Computed values

Cs-Mg-Bi compound CsMg4Bi3 (P4/mmm) / DFT-r2SCAN / unit-cell volume: 271.4 Å³ / number of atoms in the cell: 8 / volume per atom: 33.93 Å³
AuAlSe2 (C2/m) / DFT-PBEsol / unit-cell volume (8 atoms): 180.5 Å³
Ni-Cu-Ga-Al compound NiCuGaAl (F-43m) / PET-OMat-S (machine-learned potential) / unit-cell volume: 203.0 Å³ / number of formula units Z: 4
K-In compound KIn2 (Imma) / DFT-r2SCAN / unit-cell volume: 382.6 Å³ / number of atoms in the cell: 12